{"compound": "Co2LiO4", "space_group": "P2/m", "system": "at 600 K", "method": "r2SCAN+U", "third- to second-order force ratio F3/F2 in percent at classical thermal displacements": 19, "4ph percentage of the scattering rate of heat-carrying modes": 30, "percentage of lattice thermal conductivity from wave-like tunnelling": 8}
{"compound": "ZnIn4As4S", "space_group": "R3m", "method": "HSE", "volume [A^3/atom]": 27.0}
{"compound": "FeNi2SbO6", "space_group": "R3", "method": "HSE06, on the structure from r2SCAN+U", "clamped-ion dielectric permittivity ε(∞)": 4.75}
{"compound": "Cu(110) on Y3Al5O12(110)", "method": "r2SCAN+rVV10 with HSE06 band edges", "remark": "this method failed a lab check: a barrier's change between two metals on one substrate", "Ec − EF at the interface [eV]": 2.26, "EF − Ev at the interface [eV]": 3.99}
{"compound": "Sr3Ta6Si4O26", "space_group": "P-62m", "system": "holes", "method": "r2SCAN with spin–orbit coupling", "remark": "The holes are so heavy that they may hop rather than move in bands, which the calculation assumes", "largest ratio of power factor to scattering time at 300 K [×10¹⁰ W/(m K² s)]": 7.3, "largest ratio of power factor to scattering time at 600 K [×10¹⁰ W/(m K² s)]": 6.4, "largest ratio of power factor to scattering time at 900 K [×10¹⁰ W/(m K² s)]": 7.2}
{"compound": "InAu2Y2", "space_group": "P4/mbm", "method": "r²SCAN", "formation energy from the elements [eV/atom]": -0.93}
{"compound": "Al2Pd2Sr", "space_group": "I4/mmm", "method": "r²SCAN", "Pd 4d orbital occupancy per atom": 9.4, "mean energy of the filled palladium 4d states measured from the Fermi level [eV]": -3.61, "Al 3p orbital occupancy per atom": 2.2, "mean energy of the filled aluminum 3p states measured from the Fermi level [eV]": -3.18}
{"compound": "TiV3Ge2Si6", "space_group": "C222", "method": "r²SCAN", "formation energy from the elements [eV/atom]": -0.36}
{"compound": "Au2Fe", "space_group": "C2/m", "method": "r²SCAN", "plasma energy [eV]": 4.50, "vF,rms [×10⁵ m/s]": 5.11, "λ × ρ0 [×10⁻¹⁶ Ω m²]": 13.5, "lowest Drude plasma frequency [eV]": 3.22, "maximum plasma frequency [eV]": 5.51, "ρ × λ (best axis) [×10⁻¹⁶ Ω m²]": 9.16}
{"compound": "Fe3Mg4Yb4H22", "space_group": "P-43m", "method": "r²SCAN", "compression modulus [GPa]": 72}
{"compound": "ordered Zr0.75Ti0.25", "space_group": "Imm2", "method": "r²SCAN", "R(450 nm) [%]": 61, "R(550 nm) [%]": 63, "R(633 nm) [%]": 63, "R(650 nm) [%]": 63}
{"compound": "calcite lutetium borate", "space_group": "R-3c", "method": "WC", "computed bandgap energy [eV]": 4.93}